Simulation summary

Formula	Space group	Case	Functional	Result
Zr$_{3}$Cr$_{4}$Ge$_{4}$	I4/mmm, No. 139	double counting: fixed, kelvin: 600	PBEsol+DMFT at 600 K with a fixed double counting, paramagnetic	paramagnet's gap by DMFT 0.0 eV; mass enhancement by DMFT 2.2; electronic heat capacity coefficient γ by DMFT, per formula unit 94.6 mJ/(mol K²); paramagnet's largest lasting local moment along one axis by DMFT 1.2 μB; largest instantaneous local moment along one axis by DMFT 2.34 μB
WSe$_{2}$ doped to 10^17.1 cm⁻³ with arsenic, grown at 600 °C in 10^−3.5 bar of hydrogen with the anion chemical potential a fraction 0 of the way from the anion-poor to the anion-rich limit, and subsequently annealed at 425 °C	-	-	VASP (PBEsol with hybrid band edges)	log10 of the holes per cm³ 16.44; acceptor level 0.189 eV; log10 of the solubility per cm³ 18.29; supersaturation -0.368 eV
Ag$_{2}$CoTe$_{2}$	Ibam, No. 72	double counting: fixed, kelvin: 600	PBEsol+DMFT at 600 K with a fixed double counting, paramagnetic	paramagnet's gap by DMFT 0.0 eV; mass enhancement by DMFT 1.8; electronic heat capacity coefficient γ by DMFT, per formula unit 17.5 mJ/(mol K²); paramagnet's largest lasting local moment along one axis by DMFT 0.8 μB; largest instantaneous local moment along one axis by DMFT 1.59 μB
SrSn$_{2}$Sb$_{2}$	P$\bar{3}$m1, No. 164	same cell size and shape as SrZn$_{2}$Sb$_{2}$	PBE	density of states within about 0.2 eV of the Fermi level 0.398 states/eV per atom